Simulation summary

Crystal  Space group  System  Theory  Remark  Result
TiVSi  P4/nmm  uniaxially strained by +2% along [100], zero transverse strain  GGA-PBEsol  -  D(E) averaged from about 0.2 eV below to about 0.2 eV above E_F 0.543 states/eV per atom; E_strain 3.363 meV atom⁻¹; longitudinal stress in uniaxial tension (+) or compression (−) 3.650 GPa
Na2ZrS3  C2/m  -  r²SCAN  -  ΔH_f -1.73 eV atom⁻¹
Fm-3m Fe3Al(110) on P-4m2 AlGaAs2(100) [zincblende (110)]  -  -  r2SCAN+rVV10  this method failed a lab check: work of separation  work of separation W_sep 2.30 J/m²
(001)-oriented Mn2Zn5 surface  C2/c  10.2 Å thick film  GGA-PBEsol  not the ground state  work function Φ 4.05 eV
γ-Ni2SiO4  -  -  r2SCANh  -  r2SCANh band gap 4.30 eV; ΔE_g (smallest vertical gap minus band gap, r²SCANh) 0.03 eV
Sc2ZrZnN  P4/mmm  -  N12  -  computed E_gap 0.00 eV
ScTi2Al5  I4/mmm  -  r²SCAN  -  real part of the dielectric constant at a wavelength of 633 nm -2.0; dielectric loss factor ε″ at 633 nm wavelength 23
Pt3Ga  I4/mcm  (101) surface, ending in Pt over PtGa  r²SCAN  -  outward displacement of the outermost Pt atoms relative to the slab centre -0.10 Å
YSc3Se6  P21/m  vacant scandium site (Va_Sc), 2e site (0.17, 0.25, 0.6)  r2SCAN with HSE06 band edges  further charges may be stable  charge-state transition level (+1/−2) referenced to the VBM 0.21 eV; charge-state transition level (+1/−2) under the CBM 0.96 eV; charge-state transition level (−2/−3) referenced to the VBM 0.34 eV; charge-state transition level (−2/−3) under the CBM 0.83 eV
half-Heusler TiPdSn  -  -  r2SCAN shifted to the HSE06 gap  -  n(0) 4.45; clamped-ion dielectric permittivity ε(∞) 19.8; refractive index at 589 nm 6.15; direct absorption onset at α = 1 μm⁻¹ 1.65 eV; computed absorption edge offset above E_g 0.92 eV; direct absorption onset at α = 10 μm⁻¹ 1.66 eV
LiAs  P21/c  electrons  HSE06 + spin-orbit coupling  -  (S²σ/τ)_max at T = 300 K 8.4 ×10¹⁰ W/(m K² s); (S²σ/τ)_max at T = 600 K 22 ×10¹⁰ W/(m K² s); (S²σ/τ)_max at T = 900 K 37 ×10¹⁰ W/(m K² s)
Sc2Rh4Pd2B  I4/mmm  -  r²SCAN  -  minimum Rh–B interatomic distance 2.06 Å; minimum Pd–B interatomic distance 2.09 Å; minimum Sc–Rh interatomic distance 2.83 Å